Calculated properties

DFT-r2SCAN predicts that Sc4BSeS2 (I-4m2) has an electron occupation of the 3p subshell per sulfur atom of 4.8 and an occupied S 3p band center relative to the Fermi level of -4.99 eV.

HSE06 + spin-orbit coupling gives holes in CaZrSi2O7 (C2) a maximum PF/τ at 300 K of 13 ×10¹⁰ W/(m K² s), a maximum PF/τ at 600 K of 19 ×10¹⁰ W/(m K² s) and a maximum PF/τ at 900 K of 19 ×10¹⁰ W/(m K² s).